Computed values

rhombohedral MgMn(BO3)2 in No. 148, temperature: 300 by Boltzmann equation in r²SCAN+U => average phonon linewidth-to-frequency ratio at 300 K from the Boltzmann transport equation with r2SCAN+U 0.66 %, off-diagonal share of the phonon thermal conductivity at 300 K in an r2SCAN+U BTE calculation 1.27 %